formula & method & remark & energy relative to the Pa$\bar{3}$ phase [meV per atom] \\
\hline
fluorite-type silica & DFT-LDA & doubtful: it includes the strain energy of another functional's geometry & 748.4 \\